r²SCAN+rVV10 gives RuTeCl (space group No. 12) a cell volume V (12 atoms) of 264.6 Å³ and a volume per atom of 22.05 Å³.